Simulation summary

ordered GaP0.4As0.2Sb0.4 (Cm)
functional: PBEsol
cell volume (20 atoms): 473.9 Å³
volume per atom: 23.70 Å³

In5AlAs6 (P3m1)
functional: PET-OMat-S (machine-learned potential)
unit cell volume: 343.0 Å³
number of formula units Z: 1

Co2Ag3 (R-3m)
functional: SevenNet-l3i5 (machine-learned potential)
unit-cell volume (hexagonal axes, 15 atoms): 227.8 Å³

Ga2Al4As3Sb3 (Cm)
functional: MACE-MPA-0 (machine-learned potential)
cell volume: 634.2 Å³
number of atoms in the cell: 24
volume per atom: 26.43 Å³

SrSc2Si2 (P4mm)
functional: PET-OMat-S (machine-learned potential)
unit cell volume: 158.9 Å³
number of formula units Z: 1
volume per atom: 31.78 Å³

lithium zinc antimonide (F-43m)
functional: r²SCANh
volume of the unit cell: 255.1 Å³
number of formula units Z: 4
volume per atom: 21.26 Å³

Zr4CN (I4_1md)
functional: r²SCAN
volume of the conventional unit cell: 399.5 Å³
number of atoms in the cell: 24

Li6AlCl9 (P-31m)
functional: r²SCAN+rVV10
unit cell volume: 287.0 Å³
number of formula units Z: 1

cubic PbTiO3 (Pm-3m)
functional: PBE
unit cell volume (Z = 1): 62.94 Å³
volume per atom: 12.59 Å³

NaBa2PtO6 (P4/mmm)
functional: r²SCAN
conventional cell volume: 142.5 Å³
number of formula units Z: 1

SrPdO2 (P4/mmm)
functional: PET-MAD-S 1.6 (machine-learned potential)
cell volume: 56.36 Å³
number of formula units Z: 1

CoGa4Al (I4/mcm)
functional: r²SCAN
cell volume V: 367.7 Å³
number of atoms in the cell: 24
volume per atom: 15.32 Å³